Computed values

Formula & Space group & Functional & Result \\
\hline
Mg$_3$CdS$_4$ & P$\bar{4}$3m, cubic & r²SCAN+rVV10 & unit-cell volume 184.2 Å³; number of atoms in the cell 8; volume per atom 23.02 Å³ \\
Cu2ZnTiS4 & I-42m & r2SCAN meta-GGA & unit-cell volume (Z = 2) 301.3 Å³ \\
reidite (zirconium silicate) & - & r2SCAN meta-GGA & unit-cell volume 236.7 Å³; number of atoms in the cell 24 \\
BaMo2As2 & Amm2 & r²SCAN+rVV10 & unit-cell volume 772.2 Å³; number of formula units Z 6; volume per atom 25.74 Å³ \\
GeSi$_3$ & C2, monoclinic & PET-MAD-S 1.6 (machine-learned potential) & unit-cell volume 303.2 Å³; number of formula units Z 4 \\
GeSi$_3$O$_8$ & P2/m, monoclinic & DFT (PBEsol) & unit-cell volume 99.94 Å³; number of formula units Z 1; volume per atom 8.328 Å³ \\
TiCl2 & R3m & r²SCAN+D3(BJ) & unit-cell volume (hexagonal axes) 170.7 Å³; number of formula units Z 3 \\
tin(II) chloride fluoride & P4/nmm, tetragonal & r2SCAN meta-GGA & unit-cell volume 118.3 Å³; number of atoms in the cell 6 \\